Simulation summary

Compound; Symmetry; Method; Width of hyperbolic range [eV]; Mean interband ε2 from 800 to 2500 nm
hexagonal Mg6IrIn2; P-62m, no. 189; r²SCAN; 0.00; 48
tetragonal Ca5PtGa2; I4/mcm, no. 140; r²SCAN; 0.00; 33
BaAuIn6; P4/mmm; r²SCAN; 0.00; 31
orthorhombic RhPtGa3; Immm, no. 71; r²SCAN; 0.00; 43
orthorhombic RuCu5Zn6; Immm, no. 71; r²SCAN; 0.00; 53
hexagonal LaPt2Au3; P6/mmm, no. 191; r²SCAN; 0.00; 58
tetragonal BaPd4BiAs2; P4/mmm, no. 123; r²SCAN; 0.24; 26
tetragonal Pt12AgIn3; P4/mmm, no. 123; r²SCAN; 0.00; 52
ZrPd14Au; P4/mmm; r²SCAN; 0.00; 54
tetragonal Ca2Au2Pb; P4/mbm, no. 127; r²SCAN; 0.00; 25
orthorhombic LiBa2Ag4Al5; Amm2, no. 38; r²SCAN; 0.00; 34
tetragonal LaRhCuGaSn; P4/nmm, no. 129; r²SCAN; 0.00; 39